Simulation summary

Q: What does r2SCAN give for monoclinic Bi1 Cr2 Cs1 O8 [#12]?
A: The unit cell volume (24 atoms) is 461.5 Å³.

Task: estimate the r²SCAN+D4 result for InGaMgO4 [Imma].
Answer: unit cell volume 321.5 Å³ and number of formula units Z 4